First-principles data

Q: What does r2SCAN+rVV10 with HSE06 band edges give for a Nb monovacancy (V_Nb) in Nb2S9 in P-1 (2i site at (0.41, 0.4, 0.36), under the growth conditions most favorable for the defect) (remark: further charges may be stable; From another starting structure this defect rearranged the whole cell, so a lower form exists, its energies are upper limits, and its levels may be wrong)?
A: The E_f(q = -1, E_F = E_VBM) is 2.19 eV, the E_f(q = -2, E_F = E_VBM) is 3.57 eV and the E_f(q = -3, E_F = E_VBM) is 5.89 eV.

Task: estimate the r2SCAN meta-GGA result for Nb6VMo in I4/mmm.
Answer: interband ε_2 at 0.5 eV 117, interband ε_2 at 0.75 eV 70, interband ε_2 at 1 eV 34, interband ε_2 at 1.25 eV 25, interband ε_2 at 1.5 eV 21 and interband ε_2 at 2 eV 22

Task: estimate the MACE-MPA-0 (machine-learned potential) result for Au4Ti in Pnma (under biaxial strain of +0.75% in the (001) plane).
Answer: strain energy 1.289 meV atom⁻¹ and mean in-plane stress σ_∥ (positive = tensile) 1.576 GPa

Q: What does r2SCAN meta-GGA give for Al4Mg2Si5O18 in Cccm?
A: The Pugh's ductility index (B/G) is 2.44, the longitudinal acoustic velocity is 9.07 km/s, the transverse acoustic velocity is 4.67 km/s, the average sound speed v_avg is 5.23 km/s, the Debye temperature θ_D is 655 K and the theoretical minimum κ_L is 1.8 W/m-K.

Q: What does r2SCAN with independent particles and HSE06's gap, at 589 nm give for Ta2SrSi4O14 in Cm (gap: HSE06, wavelength: 589, thickness: 500)?
A: The refractive index at 589 nm (for photon energies below the direct gap) is 1.74 and the birefringence at 589 nm (if below the direct band gap) is 0.096.

Q: What does r2SCAN meta-GGA give for Al3IrZr2 in P63/mmc?
A: The interband ε_2 at 3 eV is 16 and the interband ε_2 at 5 eV is 9.3.

Task: estimate the r2SCAN meta-GGA result for Zn4Ga4Al3 in P-1.
Answer: cell volume per atom 16.5 Å3/atom

Q: What does r2SCAN meta-GGA give for PdCa2Ge2 in C2/m?
A: The average partial charge on calcium by Bader partitioning is 1.37 e, the average partial charge on palladium by Bader partitioning is -0.92 e and the average partial charge on germanium by Bader partitioning is -0.91 e.